According to r2SCAN meta-GGA, rhombohedral barium zinc chromium oxide BaZnCr2O8 (R-3) (absolute temperature 300 K) has a phononic part of the thermal conductivity of 1.9 W/(m·K), a lattice thermal conductivity κl in the absence of isotopic disorder of 1.9 W/(m·K), a lattice thermal conductivity including grain-boundary scattering (100 nm grains) of 1.6 W/(m·K), a thermal diffusivity due to phonons of 0.82 mm²/s, an isochoric heat capacity Cv of 2.30 MJ/(m³ K) and a heat-capacity-weighted anharmonic linewidth (% of frequency) of 3.6.
At the PBEsol+DMFT level, VNi2Si2 (I4/mmm) (on the lattice of TaNi2Si2) shows a max. long-lived d moment (PM state) of 0.821 μ_B, a largest instantaneous d-electron local moment of 2.124 μ_B and a m*/m_band of 1.685.
At the r2SCAN shifted to the HSE06 gap + SOC level, rhombohedral calcium lead iodide Ca2PbI6 (R-3m) shows an ordinary refractive index at 589 nm of 2.38 and a refractive index n in the crystallographic c direction at λ = 589 nm of 2.29.
According to r2SCAN meta-GGA, Y3(BO3)S3 (P-1) has a C24 of -15.0 GPa, a C25 of 8.1 GPa, a C26 of 4.2 GPa, a C34 of -1.8 GPa, a C35 of 7.0 GPa and a C36 of -3.9 GPa.
At the r2SCAN meta-GGA level, tetragonal Mg-Rh compound MgRh4 (I4/m) shows a mean Bader basin volume V_Bader of Mg of 4.9 Å3 and a mean Bader basin volume V_Bader of Rh of 16.4 Å3.
According to HSE06 + SOC, hole transport in orthorhombic AlSbO4 (Cmmm) has a maximum S²σ/τ at 300 K of 4.7 ×10¹⁰ W/(m K² s), a maximum S²σ/τ at 600 K of 13 ×10¹⁰ W/(m K² s) and a maximum S²σ/τ at 900 K of 23 ×10¹⁰ W/(m K² s).
According to r2SCAN+U, tetragonal magnesium nickel oxide MgNiO2 (I4_1/amd) has a largest sphere-integrated spin magnetic moment of 1.66 μ_B.
At the r2SCAN meta-GGA level, La2Ir3Si (R-3m) shows a volume-normalized absorption cross section of a small nanosphere in water (400–700 nm) of 13 μm²/μm³ and a volume-normalized absorption cross section of a small nanosphere in water (700–1350 nm) of 4.5 μm²/μm³.
According to r2SCAN+U+rVV10, triclinic thallium copper technetium chloride TlCu2TcCl8 (P-1) has a magnetic moment per atom of 0.00 μB/atom.
At the r2SCAN+rVV10 level, tetragonal AgIn5Te4Se4 (P-42m) shows a shear modulus μ of 14.3 GPa, a Young modulus of 37.2 GPa, a Poisson's ratio (μ) of 0.30, a density of 5.65 g/cm^3, a bulk modulus of 30.7 GPa and a universal anisotropic index of 1.0.
According to r2SCAN meta-GGA, Ca4RuN4 (P-1) has a volume per atom of 15.2 A^3/atom.
At the r2SCAN + SOC level, rhombohedral Cu3NbSe3S (R3m) shows an undoped electrical conductivity over relaxation time at 900 K of 0.00079 ×10¹⁸ per Ω m s.